crystal	symmetry	case	functional	estimated depth of the Ce³⁺ 5d level below the conduction band edge [eV]
Gd6Al9SiO23N	C2	site: Gd1	PBEsol, at the ground state's structure	0.57